Simulation summary

Q: What does CHGNet 0.3.0 (machine-learned potential) give for InGaZnO4 (space group R3m)?
A: The cell volume V (hexagonal axes, 21 atoms) is 255.6 Å³ and the volume per atom is 12.17 Å³.

Q: What does r²SCAN+rVV10 give for TbScBr3 (space group Pbam)?
A: The unit-cell volume is 637.0 Å³ and the number of atoms in the cell is 20.

Q: What does MACE-MPA-0 (machine-learned potential) give for MgRuO3 (space group C2/c)?
A: The volume of the unit cell (40 atoms) is 473.0 Å³ and the volume per atom is 11.82 Å³.

Q: What does DFT-r2SCAN give for BiMgCu (space group C2/m, #12)?
A: The conventional cell volume (Z = 4) is 290.0 Å³.

Task: estimate the DFT-PBE result for calcite-type aluminum orthoborate.
Answer: unit-cell volume (hexagonal axes, Z = 6) 245.1 Å³

Q: What does DFT-HSE06 give for Nb$_{4}$B$_{2}$SnGe (space group P-6m2, #187)?
A: The unit cell volume is 123.6 Å³, the number of formula units Z is 1 and the volume per atom is 15.45 Å³.

Q: What does PET-MAD-S 1.6 (machine-learned potential) give for SrTe (strontium telluride) (space group P6$_{3}$/mmc, #194)?
A: The unit cell volume is 151.8 Å³ and the number of atoms in the cell is 4.

Task: estimate the N12-SX result for Na$_{3}$Rb$_{3}$As$_{2}$ (space group R-3m, #166).
Answer: unit cell volume (hexagonal axes) 875.1 Å³ and number of formula units Z 3

Q: What does SevenNet-l3i5 (machine-learned potential) give for AlIrO$_{4}$ (space group I4$_{1}$md, #109)?
A: The unit cell volume is 242.7 Å³ and the number of formula units Z is 4.

Q: What does DFT-PBEsol give for Cu$_{3}$Au$_{2}$Pt$_{2}$ (space group P-1, #2) (remark: doubtful: it relaxed to a cell whose proportions differ from the given one's by over 8%)?
A: The cell volume V (7 atoms) is 99.05 Å³.

Q: What does EAM (force field) give for AuAgPt$_{3}$ (space group Cm, #8)?
A: The cell volume (30 atoms) is 466.0 Å³.

Q: What does DFT-r2SCAN give for Y$_{4}$CN (space group Imma, #74)?
A: The unit cell volume (Z = 4) is 525.1 Å³.

Q: What does r²SCAN-L give for Rh$_{3}$Cr (space group Pm-3m, #221)?
A: The cell volume V is 54.67 Å³ and the number of atoms in the cell is 4.

Q: What does DFT-HSE06 give for L12 Pd$_{3}$Fe (space group Pm-3m, #221)?
A: The unit cell volume (4 atoms) is 57.97 Å³.

Task: estimate the PET-MAD-S 1.6 (machine-learned potential) result for Sn$_{2}$SSe (space group P4/nmm, #129).
Answer: volume of the unit cell 219.0 Å³ and number of formula units Z 2

Q: What does SevenNet-0 (machine-learned potential) give for GaYCO (space group C2/m, #12)?
A: The volume of the unit cell is 222.3 Å³ and the number of formula units Z is 4.

Q: What does DFT-PBEsol give for alpha-magnesium sulfate?
A: The unit-cell volume (Z = 4) is 282.4 Å³.

Task: estimate the MACE-MPA-0 (machine-learned potential) result for CaSO3 (space group Pnma).
Answer: volume of the unit cell 285.7 Å³ and number of formula units Z 4

Task: estimate the rev-vdW-DF2 result for KSbO$_{2}$ (space group C2/c, #15).
Answer: unit cell volume 297.4 Å³, number of formula units Z 4 and volume per atom 18.59 Å³

Q: What does DFT (LDA) give for MoTiSi$_{4}$ (space group F222, #22)?
A: The conventional cell volume (Z = 4) is 318.3 Å³.

Task: estimate the DFT-r2SCAN result for PtIr$_{3}$Rh$_{3}$ (space group R-3, #148).
Answer: cell volume V (hexagonal axes) 593.9 Å³, number of formula units Z 6 and volume per atom 14.14 Å³

Task: estimate the r²SCAN+D4 result for ZnO$_{2}$ (zinc peroxide) (space group Pa-3, #205).
Answer: unit cell volume 114.7 Å³ and number of atoms in the cell 12

Q: What does DFT-r2SCAN give for Ca2Zn6Ga (space group P-3m1)?
A: The cell volume (9 atoms) is 164.6 Å³.

Task: estimate the DFT-r2SCAN result for CdMgEu (space group P-62m, #189).
Answer: cell volume V (Z = 3) 253.5 Å³ and volume per atom 28.17 Å³